{"compound": "TiGe", "space_group": "P63/mmc", "method": "HSE06", "E_f [eV/atom]": -0.5}
{"compound": "VMo2Si3C6", "space_group": "P3m1", "method": "PBEsol", "E_f [eV/atom]": 0.2}